Computed values

When Sc5Bi4Te in I4/m is calculated with r2SCAN, for the best-conducting or the mean polarisation (remark: above a zero of ε1 at 0.65 eV that is too damped to count), the lowest plasmon energy (best-conducting or mean polarization) is 15.57 eV.
When Hf3AlC2 MAX phase in P63/mmc (wavelength: 580, thickness: 10) is calculated with r2SCAN, for the best-conducting or the mean polarisation (remark: above a zero of ε1 at 1.66 eV that is too damped to count), the lowest plasmon energy (best-conducting or mean polarization) is 17.93 eV.
When Zr3Al2SiC5 in P6_3mc is calculated with r2SCAN+rVV10, for the best-conducting or the mean polarisation (remark: above a zero of ε1 at 1.21 eV that is too damped to count), the lowest plasmon energy (best-conducting or mean polarization) is 20.44 eV.
When Li6Au3Tl intermetallic in P2_1/m (wavelength: 1240, thickness: 10) is calculated with r2SCAN, for the best-conducting or the mean polarisation, the lowest plasmon energy (best-conducting or mean polarization) is 8.60 eV.
We ran r2SCAN, for the best-conducting or the mean polarisation on the lanthanum tin fluoride LaSnF in P4/nmm (remark: above a zero of ε1 at 2.81 eV that is too damped to count) and found that its lowest plasmon energy (best-conducting or mean polarization) is 8.17 eV.
When Na2Li4GeSbS2 in I-4m2 is calculated with r2SCAN, for the best-conducting or the mean polarisation, the lowest plasmon energy (best-conducting or mean polarization) is 3.07 eV.
We ran r2SCAN+rVV10, for the best-conducting or the mean polarisation on AgSbTe2 in R-3m (remark: above a zero of ε1 at 0.44 eV that is too damped to count) and found that its lowest plasmon energy (best-conducting or mean polarization) is 6.53 eV.
When spinel CuCr2Te4 is calculated with r2SCAN, for the best-conducting or the mean polarisation (remark: above a zero of ε1 at 0.45 eV that is too damped to count), the lowest plasmon energy (best-conducting or mean polarization) is 16.97 eV.